Simulation summary

trigonal BaPt2O5 in #164 by r2SCAN -> magnetic moment 0.00 μB/formula unit
triclinic Ag12Hg5PdGe6S24 in #1 by r2SCANh -> magnetic moment 0.00 μB/formula unit